Computed values

Crystal & Space group & Method & Result \\
\hline
C14 Ti2Ni3Si & - & r2SCAN & unit cell volume (Z = 2) 148.6 Å³ \\
Fe2Cu2Si & Cmcm, #63 & r2SCAN & unit cell volume (Z = 4) 229.8 Å³; volume per atom 11.49 Å³ \\
LuCoO3 & Pnma & r2SCAN+U+rVV10 & volume of the unit cell 232.4 Å³; number of formula units Z 4 \\
Br2Cl & Cmcm, #63 & r2SCAN+rVV10 & unit-cell volume (12 atoms) 366.5 Å³ \\
Y2ZrO3 & P-3m1, #164 & MACE-MPA-0 (machine-learned potential) & conventional cell volume 83.04 Å³; number of formula units Z 1; volume per atom 13.84 Å³ \\
TlBa2FeO5 & Ima2, #46 & r2SCAN+U & cell volume V (36 atoms) 599.8 Å³ \\
Nb2W & P-3m1, #164 & r2SCAN & volume of the conventional unit cell (3 atoms) 51.38 Å³ \\
RhSbS & P213 & HSE06+D3 & unit-cell volume 210.5 Å³; number of atoms in the cell 12; volume per atom 17.54 Å³ \\